intermetallic MnNi6Pt12 (R-3) was studied in DFT (r2SCAN), where its absolute local spin moment on Mn including SOC equals 3.93 μB, its absolute local spin moment on Ni including SOC equals 0.98 μB, its absolute local spin moment on Pt including SOC equals 0.29 μB and its total spin moment M_spin with spin–orbit coupling (SOC) equals 12.80 μB per formula unit. the cesium strontium yttrium bromide CsSrYBr6 (P-31c) was studied in r²SCAN+rVV10, where its principal EFG component V_zz at the Cs site equals 0.35 ×10²¹ V/m², its η of the EFG at Cs equals 0.00, its absolute value of the nuclear quadrupole coupling constant of cesium equals 0.029 MHz, its highest-frequency Cs NQR line equals 0.006 MHz, its principal EFG component V_zz at the Sr site equals 1.01 ×10²¹ V/m² and its η of the EFG at Sr equals 0.00. Within DFT (r2SCAN), the (100) surface of BaSc2As2 (I4/mmm) (6.6 Å film) is found to have an electronic density of states near the Fermi level (within about 0.2 eV) of 1.283 states/eV per atom. Within r²SCAN with HSE06 band edges, an O vacancy (V_{O}) in calcium hafnium oxide Ca6HfO8 (Fm-3m) (site 24e at 0.22 0 0) (remark: further charges may be stable) is found to have an emission bandwidth at 300 K for electron capture by a center of charge +2 of 0.61 eV. Within r²SCAN with spin–orbit coupling, electrons in 6H-ZnS (P63mc) is found to have a max. power factor/τ (T = 300 K) of 1.7 ×10¹⁰ W/(m K² s) and a max. power factor/τ (T = 900 K) of 9.3 ×10¹⁰ W/(m K² s). Within DD-RSH-CAM, as a correction to r²SCAN+rVV10, the (001) surface of Ruddlesden–Popper Sr3Ti2O7 (I4/mmm) is found to have a depth of the valence band maximum below the vacuum level from DD-RSH-CAM of 5.26 eV and a surface electron affinity χ calculated with DD-RSH-CAM of 0.61 eV. the platinum gallium tantalum telluride PtGaTaTe5 (P-3m1) was studied in r²SCAN+rVV10, where its density equals 8.09 g/cm^3, its ΔE vs. competing phases equals 61 meV per atom, its cohesive energy E_c equals 4.12 eV per atom and its total DOS at the Fermi energy equals 0.27 per eV per atom. Zr-site Co (Co_{Zr}) in lanthanum zirconium oxide La2Zr2O7 (Fd-3m) was studied in r²SCAN with HSE06 band edges (remark: further charges may be stable), where its photoluminescence linewidth at 300 K for recombination of a valence-band hole with the defect in charge state -2 equals 0.59 eV. Within DFT (r2SCAN), the lead titanium fluoride PbTiF6 (R-3m) is found to have a formation energy of -3.3 eV per atom. Within TPSS, SrBaNH (R3m) is found to have a calculated minimum vertical band gap of 1.767 eV. Within r²SCAN with HSE06 band edges, Zr-site Nb (Nb_{Zr}) in copper indium zirconium selenide CuInZrSe3 (Cmcm) (in the growth that favours it most) is found to have a defect formation energy with E_F halfway between the VBM and CBM of 0.70 eV. Within r²SCAN+rVV10, Sn3GeTe4 (Pm-3m) is found to have a shear modulus G of 34 GPa and a Young's modulus of 83 GPa.